First-principles data

[r2SCAN] Ta20N19 (space group R-3m, no. 166), (10-11) slab: surface energy = 2.98 J/m2
[BEEF-vdW] FeIr2Rh (space group I-4m2, no. 119), (100) slab, 5.6 Å film (remark: doubtful: it includes the strain energy of another functional's geometry): surface energy = 2.64 J/m2
[r²SCAN+rVV10] BaCdO2 (space group Pnma), (101) surface: surface energy = 0.98 J/m2
[r2SCAN] Ti5O4 (space group I4/m), (001) surface: surface energy = 1.37 J/m2
[LDA] ordered InP0.8As0.2 (space group R-3m, no. 166), (11-20) slab, 5.8 Å film (remark: doubtful: it includes the strain energy of another functional's geometry): surface energy = 0.93 J/m2
[r2SCAN] In6TeO12 (space group R-3, no. 148), (21-34) slab, terminated by O over In6TeO10: surface energy = 1.39 J/m2
[r²SCAN+rVV10] NiSn (space group P63/mmc), (10-10) surface, 13.6 Å film: surface energy = 1.51 J/m2
[r²SCAN+rVV10] Li4CuGa2AsS8 (space group P-42m), (102) surface (remark: may be polar): surface energy = 0.67 J/m2
[r2SCAN] Ca4SiN4 (space group P21/c), (10-1) surface, ending in Ca over Ca and 2 N: surface energy = 1.38 J/m2
[r²SCAN+rVV10] Ni2Cu2Al3 (space group R3m, no. 160), (11-20) slab, 6.7 Å film (remark: doubtful: it includes the strain energy of another functional's geometry): surface energy = 1.70 J/m2
[rev-vdW-DF2] NbSe5 (space group Cmcm), (041) surface: surface energy = 0.26 J/m2
[r2SCAN] cubic boron monoarsenide (space group F-43m, no. 216), (100) slab, terminated by a half-occupied layer of As over B: surface energy = 2.62 J/m2